Calculated properties

| compound | symmetry | case | functional | adsorption energy ΔE_ads of H at the random-phase approximation (RPA) level [eV] |
|---|---|---|---|---|
| CuTiSi | Pnma | (001) slab, sites: 1 | RPA, on RPBE's structures | -0.83 |